formula	space group	case	theory	remark	result	observed
BaPd2S4	#11	fluorine at the sulfur position, site 2e, (x, y, z) = (0.8, 0.25, 0.51), μ limit with the lowest defect E_form	r2SCAN with HSE06 band edges	-	E_f(q = +1, E_F = E_VBM) 1.45 eV; E_f(q = 0, E_F = E_VBM) 1.60 eV; E_f(q = -1, E_F = E_VBM) 2.54 eV	-
RuRhCuGe	#216	-	r²SCAN	-	absorptive part of the interband relative permittivity at 3 eV 11; absorptive part of the interband relative permittivity at 5 eV 7.7	-
CoNi4Pt3	#12	-	r²SCAN	-	DOS at E_F with SOC 0.75 per eV per atom; cohesive energy with SOC 4.85 eV/atom	-
AlF3	#65	-	HSE06	-	calculated E_g^dir 10.36 eV; bandgap calculated with spin–orbit coupling (SOC) 10.05 eV	AlF3 (R-3c): band gap = 11.0 eV (approximate value)
Ti3Pd	#63	-	r²SCAN	-	mass per unit volume 6.349 g cm⁻³; average distance from each atom to its closest neighbor 2.667 Å; lattice parameter a 6.356 Å; b 9.357 Å; c-axis length 4.398 Å; mean bond length between the Pd site and its 8 nearest neighbours 2.754 Å	-
La2Pt4ZnAs3	#115	-	r²SCAN	-	absorptive part of the interband relative permittivity at 3 eV 12; absorptive part of the interband relative permittivity at 5 eV 8.2	-
Mo2Ni3Pt3	#71	-	r²SCAN	-	EFG asymmetry (Mo) 0.09	-
LaPt2Cu	#166	-	r²SCAN	-	bulk-to-shear modulus ratio 2.74; P-wave velocity V_P 4.09 km s⁻¹; shear sound velocity 2.03 km s⁻¹; average acoustic velocity 2.27 km s⁻¹; Debye temperature T_D 256 K; minimum phonon thermal conductivity 0.65 W m-1 K-1	-
HfCr2Al5	I4/mmm	-	r²SCAN	-	absolute value of the nuclear quadrupole coupling constant of chromium 15.6 MHz; Cr NQR frequency ν_NQR (highest line) 7.78 MHz	-
Mg3BN3	P4/mmm	-	r2SCAN + spin-orbit coupling	The undoped crystal's own electrons and holes change the coefficient by 10 μV/K or more up to 10¹⁸ per cm³ at 600 K and up to 10¹⁹ at 900 K, and the second set's often at heavier doping and lower temperature too. Those values, of which some even have their sign reversed, hang on the gap, and on giving electrons and holes the same relaxation time. r2SCAN usually makes a gap too narrow. HSE06 gives these bands a gap of 1.26 eV	ratio of electrical conductivity to relaxation time at 600 K without doping 0.021 ×10¹⁸ per Ω m s; ratio of electrical conductivity to relaxation time at 900 K without doping 0.29 ×10¹⁸ per Ω m s	-
Zr6MnSe2	#189	-	r²SCAN	-	ΔE_f -0.69 eV/atom	-
cuprite Cu2O(110) on top of cubic CdSe(110)	-	-	r2SCAN+rVV10	-	interfacial work of separation 1.17 J/m2; minimum atom–atom distance between film and substrate 2.27 Å; interface dipole -0.696 eV	-
sinoite (Si2N2O)	-	vacancy on the silicon sublattice neighboring an interstitial hydrogen atom	HSE06	the host may rearrange around v_Si–H_i(+1); shallow levels aren't counted	most positive stable charge state 1 e	-
Pd4Au2Al	#1	-	r²SCAN	-	ρλ product along the least favorable axis 17.6 ×10⁻¹⁶ Ω m²	-
Y2PtCu	#123	-	PET-MAD-S 1.6 (machine-learned potential)	-	softest optical mode frequency at q = 0 (negative if unstable) 47.09 cm⁻¹	-
RbNa2MnS4	#121	-	r2SCAN+rVV10	-	calculated band gap 1.26 eV	-